Computed values

With PBEsol, with the gap widened to HSE06's, we obtain for AlN [F-43m] an electronic permittivity with the gap widened to HSE06's of 4.1 and a static permittivity with the gap widened to HSE06's of 7.6.
Calculations on Ga2SiTe [I-42d, tetragonal] (carriers: electrons) with PBEsol, with the gap widened to HSE06's yield an electronic permittivity with the gap widened to HSE06's of 12.1 and a static permittivity with the gap widened to HSE06's of 14.1.